DFT results

[r2SCAN] Sc4Bi2AsSe in P2/m: average Bader volume per Sc atom = 12.1 Å^3, average Bader volume per Bi atom = 38.5 Å^3, average Bader volume per As atom = 32.4 Å^3, average Bader volume per Se atom = 31.2 Å^3
[r2SCAN] V3IrPt2 in P4/mmm, 193Ir Mössbauer resonance: δ(Ir) relative to metallic Ir = 1.40 mm/s
[r2SCAN] NaAgO in I4/mmm: vibrational free energy at 50 K = 44 meV/atom, vibrational free energy at 100 K = 40 meV/atom, vibrational free energy at 200 K = 23 meV/atom, vibrational free energy at 298 K = -3 meV/atom, vibrational free energy at 600 K = -123 meV/atom, vibrational free energy at 1000 K = -340 meV/atom
[r2SCAN] CaZnGe2O6 in C2/c: electron DOS effective mass = 0.39 m₀, effective conduction band density of states (300 K) = 6.1e+18 cm^-3, energy separation between the two lowest conduction bands = 2.19 eV, effective mass of a hole (m*h) = 5.3 m₀, hole density-of-states effective mass = 14 m₀, 300 K effective density of valence-band states NV = 1.3e+21 cm^-3
[r2SCAN+rVV10] BiGaAl2S6 in C2/c: avg. Bader charge (Bi) = 1.38 e, avg. Bader charge (Ga) = 1.30 e, avg. Bader charge (Al) = 2.34 e, avg. Bader charge (S) = -1.23 e
[r2SCAN] Sr2PtScO6 in Fm-3m: average Bader volume per Sr atom = 16.4 Å^3, average Bader volume per Pt atom = 11.1 Å^3, average Bader volume per Sc atom = 7.8 Å^3, average Bader volume per O atom = 12.7 Å^3
[r2SCAN] Ca3Ag2Ga4 in C2/m: reflectivity at 450 nm = 60 %, reflectivity at 550 nm = 66 %, reflectivity at 633 nm = 66 %, reflectivity at 650 nm = 66 %
[PBEsol] CdPbF6 in R-3, +3% biaxial strain in the (0001) plane, other dimensions held: lowest zone-center optical phonon frequency (negative if imaginary) = 76.66 cm^-1